DFT results

When Li$_{3}$InP$_{2}$ [P4$_{2}$/nmc, tetragonal] is calculated with HSE, the formation energy per atom is -0.7 eV atom⁻¹.
When RbFeSe$_{2}$ [C2/c, monoclinic] is calculated with r2SCAN+rVV10, the ratio of bulk to shear moduli (K/G) is 2.19, the speed of longitudinal sound waves is 2.77 km s⁻¹, the S-wave velocity V$_{S}$ is 1.48 km s⁻¹, the average elastic wave velocity v$_{m}$ is 1.65 km s⁻¹, the Debye characteristic temperature is 160 K and the κ$_{ph}$,min is 0.34 W/m-K.